Computed values

crystal & space group & method & result \\
\hline
MgHg2Te3 & Imm2 & PET-MAD-S 1.6 (machine-learned potential) & volume of the conventional unit cell 419.2 Å³; number of formula units Z 2 \\
MnFePdCo & P4mm & GGA-PBEsol & unit cell volume (Z = 1) 50.44 Å³ \\
Co4Ag4CuRu3 & Cm & r²SCAN & cell volume V 339.0 Å³; number of atoms in the cell 24; volume per atom 14.12 Å³ \\
cubic BaZrO3 & Pm-3m & CHGNet 0.3.0 (machine-learned potential) & unit cell volume 77.01 Å³; number of formula units Z 1; volume per atom 15.40 Å³ \\